HfNiPt (space group P4/nmm) / r2SCAN / E above hull 83 meV/atom / atomisation energy per atom 6.39 eV atom⁻¹ / D(E_F) 0.37 per eV per atom / band value of the electronic specific heat coefficient 2.61 mJ/(mol K²) / ρ_calc 14.91 g/cm³ / energy of formation including the spin-orbit interaction -0.824 eV atom⁻¹
C8H24O12Si8 (space group R-3) / r2SCAN+rVV10 / isochoric heat capacity C_V at T = 50 K 125 J/(mol K) / isochoric heat capacity C_V at T = 100 K 260 J/(mol K) / isochoric heat capacity C_V at T = 200 K 447 J/(mol K) / isochoric heat capacity C_V at T = 298 K 588 J/(mol K) / isochoric heat capacity C_V at T = 600 K 868 J/(mol K) / isochoric heat capacity C_V at T = 1000 K 1040 J/(mol K)
IrPt (space group R-3m) / r2SCAN / wavenumber of the lowest-lying optical phonon at the Brillouin zone centre (negative if imaginary) 110.0 cm-1 / linear CTE α_avg (300 K) 7.810 ppm/K / α_⊥c(300 K) 7.390 ppm/K / linear thermal expansion coefficient parallel to the c axis at 300 K 8.650 ppm/K / Gruneisen gamma at 300 K 2.713 / Cp (300 K) 50.96 J/(mol K)
ScCoP (010) (space group Pnma), film 5.6 angstroms in thickness / PBEsol+DMFT / γ 4.977 mJ/(mol K²)
Pu3BiH3 (space group Pm-3n) / r2SCAN / E above hull 30 meV/atom / atomisation energy per atom 3.36 eV atom⁻¹ / D(E_F) 0.99 per eV per atom / band value of the electronic specific heat coefficient 16.38 mJ/(mol K²) / ρ_calc 12.09 g/cm³ / energy of formation including the spin-orbit interaction -0.590 eV atom⁻¹
Ni7Si (space group Fm-3m), +1.2% uniaxial strain along [111] / PBEsol+DMFT / γ 67.584 mJ/(mol K²)
Ca2MgNSb (space group P4/mmm) / r2SCAN / entropy at 298.15 K 142.90 J/(mol K)
Hf (space group P63/mmc) / PBEsol + spin-orbit coupling / superconducting energy gap 0.92 meV / superconducting gap spread 31 % / London length λ_L 58 nm / ξ 44 nm / electronic specific heat coefficient γ including electron-phonon enhancement 5.8 mJ/(K² mol of formula units) / sum of the spin-up and spin-down DOS at the Fermi energy 1.30 per eV per atom; vs experimental value: Hf (hex, P63/mmc): Sommerfeld coefficient = 2.16 mJ/(mol K²)
La2Pd2Cu (space group Immm) / PBEsol+DMFT / γ 9.045 mJ/(mol K²)
Rb2MgGaSb2 (space group Ibam) / r2SCAN+rVV10 / E above hull 58 meV/atom / atomisation energy per atom 2.55 eV atom⁻¹ / D(E_F) 0.12 per eV per atom / band value of the electronic specific heat coefficient 1.74 mJ/(mol K²) / ρ_calc 4.23 g/cm³ / energy of formation including the spin-orbit interaction -0.535 eV atom⁻¹
glassy As–Te (33 at.% As and 67 at.% Te) / r2SCAN+rVV10 (remark: a learned potential made the glass) / vibrational entropy at 300 K 5.80 k_B per atom / zero-point energy (ZPE) 19.6 meV/atom
TaPt2Si3, (010) film, about 9 Å thick (on the ordered crystal's own axes), with V for the outermost Ta / PBEsol+DMFT / γ 15.018 mJ/(mol K²)